compound; space group; method; result
MgPo; F-43m; r2SCAN meta-GGA; "volume of the conventional unit cell 295.8 Å³; number of atoms in the cell 8; volume per atom 36.98 Å³"
Li2Mg4BeSe6; I-4; HSEsol; "volume of the conventional unit cell 573.0 Å³; number of formula units Z 2; volume per atom 22.04 Å³"